Simulation summary

Mn3PtO8 [R-3m] by r²SCAN+U+rVV10 -> ω_max 663 cm^-1, highest zone-center longitudinal optical phonon frequency 656 cm^-1, mean phonon frequency 433 cm^-1, Debye temperature from the mean phonon frequency 830 K, widest phononic band gap 0 cm^-1, energy of zero-point lattice vibrations 80.5 meV/atom
B1 Co2 Fe1 [Pnma] by r2SCAN -> ω_max 633 cm^-1, mean phonon frequency 293 cm^-1, Debye temperature from the mean phonon frequency 561 K, widest phononic band gap 124 cm^-1, energy of zero-point lattice vibrations 54.4 meV/atom, isochoric specific heat capacity (298 K) 0.450 kJ/(kg K)